compound	symmetry	method	result
TlBiSe2	R-3m, No. 166	LDA	conventional cell volume (hexagonal axes, Z = 3) 331.3 Å³; volume per atom 27.61 Å³
TiRuAs	Pnma, No. 62	r²SCAN	conventional cell volume (Z = 4) 179.3 Å³
Mg3Zn4Se7	R3m	r²SCAN	conventional cell volume (hexagonal axes) 1016 Å³; number of formula units Z 3
Ti2Cu	I4/mmm, No. 139	MACE-MPA-0 (machine-learned potential)	conventional cell volume (Z = 2) 92.07 Å³
Co3Se8	R-3, No. 148	r²SCAN	conventional cell volume (hexagonal axes, Z = 3) 598.6 Å³
W2SnMoS8	Pmm2, No. 25	PBE+D3(BJ)	conventional cell volume (Z = 1) 223.6 Å³
SrWO4	I41/amd, No. 141	r2SCAN+rVV10	conventional cell volume (Z = 4) 399.6 Å³
Ti4Ru2Fe4Ir2Zn3Ga	Fmm2, No. 42	PBEsol	conventional cell volume 832.3 Å³; number of formula units Z 4
Cs2AgSbCl6 double perovskite	Fm-3m	r²SCAN	conventional cell volume (Z = 4) 1229 Å³
Ba2Pb4(OH)2S5	C2, No. 5	vdW-DF3-opt2	conventional cell volume (30 atoms) 684.0 Å³
CdHfPd2	Fm-3m, No. 225	PBEsol	conventional cell volume (Z = 4) 271.0 Å³
CoCuP4	P-1, No. 2	PBE	conventional cell volume (Z = 1) 87.96 Å³
Te	P3221, No. 154	LDA	conventional cell volume 289.0 Å³; number of atoms in the cell 9
Nb3Ga2	P4/mbm, No. 127	PBE	conventional cell volume 169.6 Å³; number of atoms in the cell 10
Ga2Al3N5	I4/mmm, No. 139	PBEsol	conventional cell volume 175.1 Å³; number of formula units Z 2; volume per atom 8.756 Å³
Nb4C2SCl2	R3m, No. 160	r2SCAN+rVV10	conventional cell volume (hexagonal axes) 416.3 Å³; number of atoms in the cell 27; volume per atom 15.42 Å³
KCoO2	I-42d	r2SCAN+U	conventional cell volume 250.6 Å³; number of atoms in the cell 16
IrPt2NiSi2	R-3m, No. 166	LDA	conventional cell volume (hexagonal axes, Z = 3) 260.2 Å³; volume per atom 14.45 Å³
ZnCdHgS3	Cc	r2SCAN+D3(BJ)-ATM+SOC	conventional cell volume (Z = 4) 553.8 Å³
GaSiO3	I41/a, No. 88	r2SCANh	conventional cell volume 2517 Å³; number of atoms in the cell 160; volume per atom 15.73 Å³
FeRhSi	Pnma, No. 62	r²SCAN	conventional cell volume 154.3 Å³; number of formula units Z 4
RbK4I4Br	I4/m	r2SCAN+rVV10	conventional cell volume 849.0 Å³; number of formula units Z 2
BaAu11Ga	C2/m	r²SCAN	conventional cell volume (Z = 2) 510.4 Å³
Ge2SSe	P4/nmm, No. 129	PBEsol	conventional cell volume 162.0 Å³; number of formula units Z 2